crystal; symmetry; method; remark; formation energy [eV per atom]
CoMgGe; P4/nmm; r2SCAN+rVV10; -; -0.21
CuAu-ordered AlGaN2; -; LDA; doubtful: it includes the strain energy of another functional's geometry; -1.28
YCuAs2; P4/nmm; PET-OMAD-S (machine-learned potential); -; -0.87
CsRh2As2; I4/mmm; r²SCAN; -; -0.73